Computed values

LDA predicts that Cu2CdGeSTe3 [Cm] has a formation energy of -0.1 eV per atom.

r²SCAN predicts that GaMo₃Ti₄ [Pmmm] has a formation energy of -0.2 eV per atom.

r²SCAN gives cubic HfO2 [Fm-3m] a formation energy of -3.7 eV per atom. Experiment gives HfO2 (phase not stated) a formation enthalpy of -1113.7 kJ/mol.

r²SCAN predicts that AuHfGe₂ [P4/nmm] has a formation energy of -0.3 eV per atom.

r²SCAN gives La3AuGe2 [Pnma] a formation energy of -0.9 eV per atom.

r2SCAN+rVV10 predicts that ErDy₂Rb₃S₆ [C2/m] has a formation energy of -2.2 eV per atom.

r2SCAN+U gives Cu₂MgMn₄P₆O₂₄ [P1] a formation energy of -2.2 eV per atom.

r2SCAN+rVV10 predicts that MnMgTe₂ [R3m] has a formation energy of -0.8 eV per atom.

PET-OMat (a learned potential that was trained on PBE), at its own relaxed structure and not DFT's gives orthorhombic Cr₃C₂ a formation energy of -0.1 eV per atom. When it is measured, the formation enthalpy is -21.008 kcal/mol (298 K).

r²SCAN gives CaSiO₂S [P4mm] a formation energy of -2.4 eV per atom.

r2SCAN+D3(BJ) predicts that Sc3VO4Br4 [Fmm2] has a formation energy of -2.9 eV per atom.

r²SCAN gives GdGe26Si26Bi [R3m] a formation energy of 0.0 eV per atom.

r²SCAN predicts that PdMgCa₂Sr [P4/mmm] has a formation energy of -0.3 eV per atom.

r²SCAN gives La9BiP6S2 [P2/m] a formation energy of -1.9 eV per atom.

r²SCAN gives Pd₆VHf [P4/mmm] a formation energy of -0.6 eV per atom.

r²SCAN gives Cd₂Bi₃Gd₃TeO₁₃ [C2/m] a formation energy of -2.1 eV per atom.

rev-vdW-DF2 gives Pt₃CrS₈ [C2/m] a formation energy of -0.5 eV per atom.

r²SCAN gives Pa2N2Po [I4/mmm] a formation energy of -1.7 eV per atom.

r2SCAN+rVV10 gives Sc2Ge3Te [Cmcm] a formation energy of -0.8 eV per atom.

r2SCAN+rVV10 predicts that ZrGeTe4 [Cmc21] has a formation energy of -0.6 eV per atom.

r2SCAN+U predicts that TcNiZnO₄ [C222₁] has a formation energy of -1.6 eV per atom.

r²SCAN predicts that AlZrIr₂ [P4/mmm] has a formation energy of -0.9 eV per atom.

r2SCAN+rVV10 predicts that Ca₄SrO₅ [R3̄m] has a formation energy of -3.2 eV per atom.

r2SCAN+rVV10 gives SnOHBr [C2/m] a formation energy of -1.1 eV per atom.